Computed values

## CdAs2 [I4122], (100) surface, ending in half a plane of Cd over As, from the bulk band edges
r²SCAN+rVV10 results
surface ionization energy: 4.55 eV

## half-Heusler GdNiSb, at 300 K
r²SCAN results
cubic forces at classical thermal displacements percent of harmonic: 14
four phonon percent of heat carrying phonons scattering: 9
tunnelling percent of conductivity: 1

## Pd9PtAl2 [P4/mmm]
r²SCAN results
states at the Fermi level per eV per atom of its element (Pd 4d): 0.87
states at the Fermi level per eV per atom of its element (Pt 5d): 0.90
states at the Fermi level per eV per atom of its element (Al 3p): 0.10

## Zr4PdPt [Cmmm]
r²SCAN results
plasma frequency: 4.15 eV
rms Fermi velocity: 5.17 ×10⁵ m/s
resistivity times mean free path: 15.4 ×10⁻¹⁶ Ω m²
lowest plasma frequency: 3.85 eV
highest plasma frequency: 4.55 eV
resistivity times mean free path along best axis: 13.3 ×10⁻¹⁶ Ω m²

## Zn3BeS4 [I-42m], vacant Be site, in the growth that favours it most
r²SCAN with HSE06 band edges results
remark: further charges may be stable
formation energy with Fermi level at valence band top (charge +4): 2.32 eV
formation energy with Fermi level at valence band top (charge +3): 1.69 eV
formation energy with Fermi level at valence band top (charge +2): 1.60 eV
formation energy with Fermi level at valence band top (charge 0): 2.59 eV
formation energy with Fermi level at valence band top (charge -1): 3.37 eV
formation energy with Fermi level at valence band top (charge -2): 4.75 eV

## Ca2AlVO6 [Cc]
r²SCAN results
net moment: 0.00 μB/atom

## La2TiNbGe2 [P-4m2], on the lattice of Y2TiNbGe2
r²SCAN+D3(BJ) results
density of states within about 0.2 eV of the Fermi level: 0.733 states/eV per atom

## Cs5SbO [Immm]
r²SCAN+rVV10 results
energy above hull: 14 meV/atom
cohesive energy: 2.19 eV/atom
density: 4.57 g/cm³
formation energy with spin-orbit coupling: -0.830 eV/atom